DFT results

We ran r²SCAN on LaMg9Ag2 (space group I41/amd) and found that its spectral width of the hyperbolic regime is 0.00 eV and its average imaginary part of the interband relative permittivity (800–2500 nm) is 59.